| Compound | Symmetry | Theory | Result |
|---|---|---|---|
| W-Rh-Ir compound WRh2Ir | Cmcm | r²SCAN | N(EF) including spin-orbit coupling 0.69 per eV per atom; SOC-corrected cohesive energy 6.44 eV/atom |
| SrPtTe | P63/mmc | r2SCAN+rVV10 | N(EF) including spin-orbit coupling 0.04 per eV per atom |
| filled skutterudite Fe4YbP12 | - | r²SCAN | N(EF) including spin-orbit coupling 0.37 per eV per atom |
| Y-Au-Cd compound YAu2Cd | Fm-3m | r²SCAN | N(EF) including spin-orbit coupling 0.46 per eV per atom |
| Sc-Ag-Au-Zn compound ScAgAuZn | F-43m | r²SCAN | N(EF) including spin-orbit coupling 0.49 per eV per atom |
| Ba2PdAuSb2 (barium palladium gold antimonide) | P-6m2 | r2SCAN+rVV10 | N(EF) including spin-orbit coupling 0.23 per eV per atom |
| BaInBi4 | F-43m | r2SCAN+rVV10 | N(EF) including spin-orbit coupling 0.41 per eV per atom |
| Ba-Au-Al compound Ba2AuAl3 | Fmmm | r²SCAN | N(EF) including spin-orbit coupling 0.87 per eV per atom |
| Zr-Ir-Sn compound ZrIrSn | P-62c | r²SCAN | N(EF) including spin-orbit coupling 0.33 per eV per atom |
| La-Mg-Ag-Au compound LaMgAg2Au4 | R-3m | r²SCAN | N(EF) including spin-orbit coupling 0.38 per eV per atom |
| WCrSi4 | C2/m | r²SCAN | N(EF) including spin-orbit coupling 0.08 per eV per atom; SOC-corrected cohesive energy 5.20 eV/atom |
| Sr-Au-In compound SrAu4In5 | C2/m | r²SCAN | N(EF) including spin-orbit coupling 0.30 per eV per atom |
| V-Ru-Ir compound V2Ru3Ir3 | P-6m2 | r²SCAN | N(EF) including spin-orbit coupling 1.07 per eV per atom; SOC-corrected cohesive energy 6.20 eV/atom |
| Ti2Co2Ir2ZnGa | P-4m2 | r²SCAN | N(EF) including spin-orbit coupling 0.31 per eV per atom |
| NaFeVTe3 (sodium iron vanadium telluride) | P2_1/m | r²SCAN | N(EF) including spin-orbit coupling 0.32 per eV per atom |
| MgRuIrSi (magnesium ruthenium iridium silicide) | F-43m | r²SCAN | N(EF) including spin-orbit coupling 0.33 per eV per atom; SOC-corrected cohesive energy 5.26 eV/atom |
| Ru7IrO16 (ruthenium iridium oxide) | Immm | r²SCAN | N(EF) including spin-orbit coupling 0.35 per eV per atom; SOC-corrected cohesive energy 5.11 eV/atom |
| UIrGe2 | Immm | r²SCAN | N(EF) including spin-orbit coupling 0.63 per eV per atom |
| Pt-Cu compound Pt3Cu | Cmmm | r²SCAN | N(EF) including spin-orbit coupling 0.73 per eV per atom; SOC-corrected cohesive energy 4.96 eV/atom |
| Nb-Os-Pt compound Nb6OsPt | Pm-3 | r²SCAN | N(EF) including spin-orbit coupling 0.58 per eV per atom; SOC-corrected cohesive energy 6.79 eV/atom |
| Hf-Mn-Fe compound Hf5MnFe4 | P4/mmm | r²SCAN | N(EF) including spin-orbit coupling 0.54 per eV per atom; SOC-corrected cohesive energy 5.29 eV/atom |
| Y3IrSn3 | C2/m | r²SCAN | N(EF) including spin-orbit coupling 0.62 per eV per atom |
| Rh-Pt-Zn compound RhPtZn2 | P4/mmm | r²SCAN | N(EF) including spin-orbit coupling 0.26 per eV per atom; SOC-corrected cohesive energy 3.88 eV/atom |
| Ta-Nb-Mn compound Ta2NbMn | P4/mmm | r²SCAN | N(EF) including spin-orbit coupling 0.66 per eV per atom; SOC-corrected cohesive energy 6.16 eV/atom |